Simulation summary

[r2SCAN] PtCu₂Zn (111) surface [No. 123], top layer PtCu₂Zn, then PtCu₂Zn: average surface stress (f_xx + f_yy)/2 (positive in tension) = 2.4 N/m
[r2SCAN] WCo₃ (010) surface [No. 59], top layer half a plane of Co, then WCo: average surface stress (f_xx + f_yy)/2 (positive in tension) = 1.9 N/m
[r2SCAN] SrHg₃ (101̄1) surface [No. 194], top layer 2 Hg, then Sr: average surface stress (f_xx + f_yy)/2 (positive in tension) = 0.5 N/m
[r2SCAN] Sr₂Ir(OH)₈ (100) surface [No. 14], top layer H (out of OH), then O, H, O (out of OH) and Sr: average surface stress (f_xx + f_yy)/2 (positive in tension) = 0.1 N/m
[r2SCAN] CaAu₄Si₂ (110) surface [No. 65], top layer half a plane of Ca, then Au: average surface stress (f_xx + f_yy)/2 (positive in tension) = 1.5 N/m
[r2SCAN] SrPtAs (101̄0) surface [No. 194], top layer half a plane of Sr, then PtAs: average surface stress (f_xx + f_yy)/2 (positive in tension) = -0.9 N/m
[r²SCAN+rVV10] Sb₂Se₃ (110) surface [No. 43], top layer SbSe, then Se: average surface stress (f_xx + f_yy)/2 (positive in tension) = -0.4 N/m
[r2SCAN] Pt2Mo-type VNi₂ (110) surface, top layer VNi₂, then VNi₂: average surface stress (f_xx + f_yy)/2 (positive in tension) = 3.0 N/m
[r²SCAN+rVV10] Ba₃Al₂As₄ (011) surface [No. 62], top layer Ba, then As: average surface stress (f_xx + f_yy)/2 (positive in tension) = 0.9 N/m
[r2SCAN] Sc2Rh2Ga3 [C2/m], (31-1) surface, ending in Rh over Sc: average surface stress (f_xx + f_yy)/2 (positive in tension) = 1.0 N/m
[r2SCAN] Zr₆PdBi₂ (101̄0) surface [No. 189], top layer Zr, then Bi: average surface stress (f_xx + f_yy)/2 (positive in tension) = 0.5 N/m
[r2SCAN] NaHSeO₄ (001) surface [No. 14], top layer Na, then O: average surface stress (f_xx + f_yy)/2 (positive in tension) = -0.1 N/m
[r²SCAN+rVV10] C₂H₁₀CdCl₄N₂ (001) surface [No. 14], top layer HCl, then H: average surface stress (f_xx + f_yy)/2 (positive in tension) = 0.2 N/m
[r2SCAN] Co₃Pt₅ (221) surface [No. 65], top layer Co₃Pt₅, then Co₃Pt₅: average surface stress (f_xx + f_yy)/2 (positive in tension) = 3.0 N/m
[r2SCAN] CuGa₂S₄ (100) surface [No. 111], top layer half a plane of Ga, then 2 S: average surface stress (f_xx + f_yy)/2 (positive in tension) = -0.2 N/m
[r2SCAN] Fe2MoAl [Fm-3m], (100) surface, ending in half a plane of Fe over MoAl: average surface stress (f_xx + f_yy)/2 (positive in tension) = 2.9 N/m